DFT results

SnHg2GeP4 (space group I-4) / hybrid DFT (HSE06) / calculated lowest direct band-gap energy E_dir: 0.644 eV / hole effective mass (harmonic mean over directions): 0.113 mₑ
Ba2Li2PSb (space group P-6m2) / DFT (r2SCAN) / E_f: -1.10 eV/atom
Ni5Ga4Al (space group P4/mmm) / DFT (r2SCAN) / volume-normalised absorption cross-section of a small spherical particle in water over 400–700 nm: 21 μm²/μm³ / volume-normalised absorption cross-section of a small spherical particle in water over 700–1350 nm: 11 μm²/μm³
Nd2C3N6 (space group C2/m) / r²SCAN+rVV10 / rigidity modulus: 36 GPa / Young's modulus: 98 GPa
Y2HfSi2 (space group P4/mbm) / DFT (r2SCAN) / reflectance trough wavelength: 620 nm / reflectance at the dip: 43 %
C17H17FO2 (space group P-1) / hybrid DFT (HSE06) / calculated smallest direct band-gap energy E_g,dir: 3.64 eV / calculated E_gap with SO coupling: 3.62 eV
CrGaMn2O6 (space group P1) / r²SCAN+U and HSE06 (remark: signs depend on the cell's orientation) / d21 coefficient: 2.1 pC/N / d22 coefficient: -1.9 pC/N / d23 coefficient: 1.5 pC/N / d24 coefficient: -9.3 pC/N / d25 coefficient: 0.0 pC/N / d26 coefficient: -7.7 pC/N
ZnEuGeS4 (space group Fddd) / r²SCAN+U / magnetic transition temperature (MFA): 5.0 K / bandwidth of spin-wave excitations: 0.55 meV / spin-wave stiffness: 2.9 meV Å² / exchange stiffness parameter: 0.02 pJ/m
SeBr2Cl3F6 (space group C2/m) / r²SCAN+rVV10 / d_NN(Se–F): 1.70 Å / d_NN(Br–Cl): 2.48 Å
Ga3InP3Sb (space group P3m1) / DFT-PBEsol / wavenumber of the lowest-lying optical phonon at the Brillouin zone centre (negative if imaginary): 40.90 1/cm / average lattice thermal conductivity at room temperature: 19.54 W/m-K / lattice thermal conductivity perpendicular to the c axis at room temperature: 22.37 W/m-K / Tr(κ_L)/3 at room temperature with zero isotopic mass variance: 19.95 W/m-K
I-42m Cu2CdGeSe4(001) on I-42d ZnGeAs2(100) / r²SCAN+rVV10 / work per unit area to separate the interface into two free surfaces: 1.09 J m-2 / shortest nearest-neighbor distance across the interface: 2.31 Å / interfacial dipole: -0.31 eV
PtGeSe (space group Pca21), Sb on Se's site / r²SCAN with HSE06 band edges / (0/1−) thermodynamic transition level above the valence band edge: 0.12 eV / (0/1−) thermodynamic transition level below the conduction band edge: 0.73 eV
PdIrZr2 (space group Amm2) / DFT (r2SCAN) / DOS at E_F: 0.80 per eV per atom
AlPt5Y (space group P4/mmm) / DFT (r2SCAN) / maximum ρλ over the transport axes: 16.0 ×10⁻¹⁶ Ω m²
Hf2GaC (space group P63/mmc), temperature: 300 / r²SCAN+rVV10 (remark: without scattering by electrons; metallic, and in good metals electrons carry most of the heat; the lattice part leaves out scattering by electrons, so may be too high) / LTC in the direction of easiest heat flow at room temperature from the phonon Boltzmann equation at the r2SCAN level: 10.04 W/m-K / isotopically pure average lattice thermal conductivity at room temperature (r2SCAN, BTE): 9.10 W/m-K / r2SCAN phonon thermal conductivity in the a direction at room temperature from Boltzmann transport theory: 10.04 W/m-K / κ_ph(300 K) parallel to b from the Peierls–Boltzmann equation at the r²SCAN level: 10.04 W/m-K / c-axis lattice thermal conductivity at room temperature from the Boltzmann transport equation with r2SCAN: 6.96 W/m-K
Ga2Mo2LaC (space group P4/mmm) / DFT-PBEsol / volume per atom: 16.9 Å3/atom
CoSeO4·H2O (space group C2/c), at 300 K / r²SCAN+U / median group velocity of heat-carrying phonons: 2.4 km/s
YHf2Al6 (space group P6/mmm) / MACE-MPA-0 (machine-learned potential) / G_VRH: 75.38 GPa / VRH-averaged elastic modulus E: 180.5 GPa / c11: 191.3 GPa / c12: 41.41 GPa / c13: 68.00 GPa / c33: 158.2 GPa
Ag5Cu2 (space group C2/m) / hybrid DFT (HSE06) / E_f: 0.06 eV/atom
C4H7BrINTe2 (space group Cc), +2% uniaxial strain along [001] / DFT (r2SCAN) / hole effective mass (harmonic mean over directions): 2.273 mₑ / elastic strain energy: 0.224 meV atom⁻¹ / stress along the uniaxial loading direction (positive for tension): 0.213 GPa
wurtzite-derived Mg2SbN3 / the study of doping limits (r²SCAN+rVV10, against HSE06's band edges) / n-type dopability limit below the conduction-band minimum (CBM): -0.61 eV / p-type doping limit above the VBM: 0.83 eV / larger of the n-type and p-type doping limits: 0.83 eV
LaPb2NaBr8 (space group P2/m) / r²SCAN+rVV10 shifted to the HSE06 gap / refractive index at 37° from [001] at a wavelength of 589 nm: 2.06 / real part of the refractive index at 589 nm with the electric field 37° off the a axis: 2.08 / b-axis refractive index at 589 nm: 2.10
TiBr2Cl (space group P1) / r²SCAN+D3(BJ) / volumetric mass density: 3.822 g/cm^3 / mean nearest-neighbour distance: 2.478 Å / length of lattice vector a: 6.244 Å / cell parameter along the b axis: 6.296 Å / unit-cell edge length c: 7.153 Å / mean distance between the titanium site and the 6 closest atoms: 2.526 Å
Ga2ZnTi (space group P4/mmm) / DFT (r2SCAN) / mean Ti Bader volume: 10.9 Å^3 / mean Zn Bader volume: 14.8 Å^3 / mean Ga Bader volume: 16.8 Å^3